Computed values

At the r2SCAN+D3(BJ) level, ZrTi3S8 (R-3m) shows a cell volume (hexagonal axes, 36 atoms) of 742.6 Å³. At the r²SCAN level, strontium monosilicide (Pnma, no. 62) shows a unit cell volume of 220.7 Å³ and a number of atoms in the cell of 8.